Simulation summary

According to SCAN, Ti4InGeC2 (space group P-6m2) has a volume of 14.0 Å³/atom.

At the r2SCAN+rVV10 with HSE06 band edges level, R-3m NaTmS2(10-14) on Cc Ga2Se3(010) (remark: 4f levels left out) shows a valence offset (film less substrate) of -1.12 eV and a conduction offset (film less substrate) of -0.0122 eV.

According to r2SCAN + spin-orbit coupling, Hf2V3Mn (space group R-3m) has an orbital moments (spins along c, Hf) of -0.001 μB, an orbital moments (spins along c, V) of -0.027 μB and an orbital moments (spins along a, Mn) of -0.003 μB.

According to r2SCAN+rVV10 with HSE06 band edges, a F atom occupying a Se lattice site (F_Se) in TeSe2 (space group R-3m) (in the growth limit that most favours this defect) has a formation energy with Fermi level in mid gap of 0.35 eV.

At the r2SCAN+rVV10 level, BaSrAu (space group I4mm) shows a formation energy of -0.52 eV/atom.

According to TPSSh, NiPbH6 (space group R-3m) has a calculated smallest direct gap of 3.177 eV.

According to r2SCAN, FePt5Cu2 (space group I4/mmm) has a reflectance (450 nm) of 64 %, a reflectance (550 nm) of 69 %, a reflectance (633 nm) of 68 % and a reflectance (650 nm) of 68 %.

At the r2SCAN level, Sr5MgGa4 (space group P4/mmm) shows a mean Bader basin volume (Sr) of 21.9 Å³, a mean Bader basin volume (Mg) of 43.4 Å³ and a mean Bader basin volume (Ga) of 38.3 Å³.

According to r2SCAN, Ni3Co3Te8 (space group R-3m) has a mean interband ε2 from 800 to 2500 nm of 34.

At the r2SCAN+U level, CaMn3Sn4O12 (space group Im-3) shows a bulk over shear modulus of 2.10, a longitudinal sound speed of 7.07 km/s, a transverse sound speed of 3.82 km/s, a mean sound speed of 4.26 km/s, a Debye temperature of 555 K and a minimum lattice thermal conductivity of 1.6 W/(m K).

At the PET-OMAD-S (machine-learned potential) level, SrZn2Ga (space group R-3m) shows a lowest optical phonon at the zone centre (negative if imaginary) of 26.10 cm⁻¹.

According to r2SCAN, Sr2ZnScO5 (space group Cmc21) has a formation energy of -2.69 eV/atom.